First-principles data

Sr$_3$InGa$_3$ in C2/m by r2SCAN => electrons per atom (filled shells, Ga 4p) 2.7, band centre from the Fermi level (filled shells, Ga 4p) -1.68 eV
CdIn$_2$S$_4$ in Fd$\bar{3}$m, at 600 K by r2SCAN => lattice thermal conductivity 2.8 W/(m K), isotopically pure lattice thermal conductivity 2.8 W/(m K), lattice thermal conductivity in 100 nm grains 1.6 W/(m K), lattice thermal diffusivity 1.6 mm²/s, isochoric heat capacity 1.75 MJ/(m³ K), heat capacity weighted anharmonic linewidth percent of frequency 5.3
CaY2Mg2 in Cmcm by r2SCAN => plasma frequency 2.19 eV, rms Fermi velocity 2.58 ×10⁵ m/s, resistivity times mean free path 29.8 ×10⁻¹⁶ Ω m², lowest plasma frequency 1.30 eV, highest plasma frequency 2.96 eV, resistivity times mean free path along best axis 18.5 ×10⁻¹⁶ Ω m²
ZrMoN in P4/nmm, at 4 GPa by HSE06 => lowest optical phonon at the zone centre (negative if imaginary) 143.5 cm⁻¹
EuHgGeSe$_4$ in Ama2 by r²SCAN+rVV10 => shear modulus 20.0 GPa, Young's modulus 51.1 GPa, Poisson ratio 0.28, density 6.54 g/cm³, hydrostatic bulk modulus 36.7 GPa, universal anisotropy index 0.47; vs lab value: density = 6.606 g/cm³ (orthorhombic, calculated from X-ray cell)
wurtzite GaSb in P6$_3$mc, temperature: 900, bands: hse06, carriers: electrons, doping: 19 by phonons at Γ and the response to a field (r²SCAN) => static permittivity, as AMSET was given it 15.4, polar phonon's effective energy 29 meV
zincblende ZnSe, Ni-on-Zn substitution ($\mathrm{Ni_{Zn}}$), 25% Ni by LDA (remark: doubtful: the moment doesn't fit the electron count, so bands are partly filled on this k-mesh) => net spin moment of the cell 1.767 μB, largest spin moment on one atom 1.087 μB
SrCa2V2O8 in R-3 by r2SCAN => mean phonon frequency (Sr) 109 cm-1, mean phonon frequency (Ca) 202 cm-1, mean phonon frequency (V) 425 cm-1, mean phonon frequency (O) 422 cm-1
Cd$_2$Nb$_2$O$_6$F in Fd$\bar{3}$m, (311) surface by r2SCAN => surface energy 0.71 J/m2
Ag3SiTe4 in I-42m by r²SCAN+rVV10 => electrons per atom (filled shells, Ag 4d) 9.8, band centre from the Fermi level (filled shells, Ag 4d) -4.06 eV, electrons per atom (filled shells, Si 3p) 2.5, electrons per atom (filled shells, Te 5s) 1.8, band centre from the Fermi level (filled shells, Te 5s) -11.25 eV, electrons per atom (filled shells, Te 5p) 4.5
Sc$_5$As$_4$Se in C2/m by HSE06 => density of states within about 0.4 eV of the Fermi level 0.177 states/eV per atom
Mo4Fe3 in P6/mmm by r2SCAN => resistivity times mean free path along worst axis 13.9 ×10⁻¹⁶ Ω m²
gamma-Zn$_3$(PO$_4$)$_2$ in P2$_1$/c, neutral O vacancy ($\mathrm{V_{O}}$), site 4e at 0.19 0.58 0.14, O-rich by r2SCAN => unrelaxed formation energy 5.36 eV, change of net moment 0.0 μB
Ca$_2$Mg$_5$Ag$_4$ in Fmmm by r2SCAN => reflectance (450 nm) 70 %, reflectance (550 nm) 75 %, reflectance (633 nm) 78 %, reflectance (650 nm) 78 %
vaterite CaCO3 in C2/c by HSE06 => electronic permittivity 2.52, refractive index 1.59, birefringence 0.108, reflectance below the gap 0.051, electronic polarisability 5.02 Å³ per formula unit; vs lab value: CaCO3 (calcite): refractive index = 1.658 (at 589 nm, one index of a birefringent crystal); CaCO3 (calcite, R-3c): electronic permittivity = 2.683 (in the basal plane, extrapolated from visible refractive index, refractive index dispersion), size of the birefringence = 0.17 (single crystal, visible light)
C$_{10}$H$_{16}$N$_2$S$_4$ in P$\bar{1}$ by r²SCAN+rVV10 shifted to the HSE06 gap => refractive index at long wavelengths 1.85, electronic permittivity 3.42, refractive index at 589 nm 1.90, birefringence at long wavelengths 0.189, birefringence at 589 nm 0.219, Abbe number 23